First-principles data

Formula, Space group, Functional, Remark, Magnetic moment [μB per formula unit]
RuAlSi₂P₅, P1, r²SCAN, -, 0.00
CdFe2F6, P42/mnm, r2SCAN+U, -, 0.00
KUF₆, R3̄, BLYP+U, another spin order may be lower, 1.00
B2SeS, R-3m, r2SCAN+D4, -, 0.00
Gd₂Zn₂O₅, Pca2₁, r²SCAN, -, 0.00
CeAuSb₂, P4/nmm, PBE, -, 0.51
RbMnP, P4/nmm, r2SCAN+rVV10, -, 0.00
Fe₂Co₄GaSi, R3̄m, r²SCAN, -, 11.00
NiAs-type MgSe, P6₃/mmc, r2SCAN+rVV10, -, 0.00
Rb₃K₅O₄, Cm, r²SCAN, -, 0.00
TmZnSn₂, P4/nmm, HSE06, other calculations of this phase find no net moment, 1.12
PbZrO₄, P2/c, r²SCAN, -, 0.00
IrAl2, I4/mmm, r²SCAN, -, 0.00
CuIn₃Se₅, P1, r2SCANh, -, 0.00
TiAlSi2C3N, P3m1, r²SCAN, -, 0.00
HfCrAl₆, P4/mmm, optB88-vdW+SOC, other calculations of this phase find no net moment, 1.49
Sc₂Ir₃Bi, P4/nmm, r²SCAN, -, 0.00
Y₂Rh₃Ge, R3̄m, r²SCAN, -, 0.00
Ti₂Co₂Ag, Immm, LDA, -, 0.00
LiFeTcO₄, Imma, HSE06, -, 2.00
CsNa₂Sb, Pmmn, r²SCAN, -, 0.00
PtSnBr₆, R3, rev-vdW-DF2, -, 0.00
Ba₃Nb₂O₇, I4/mmm, r²SCAN, -, 0.00
NaZr₈TaC₈Sb₂, R3̄m, r²SCAN, -, 0.00